Simulation summary

Task: estimate the DFT (PBEsol) result for the tantalum niobium nitride TaNb₃N₄ (C2/m).
Answer: unit-cell volume 168.5 Å³ and number of formula units Z 2